CdSnSe [P3m1, no. 156]; MS-PBEl; unit cell volume: 77.55 Å³; number of atoms in the cell: 3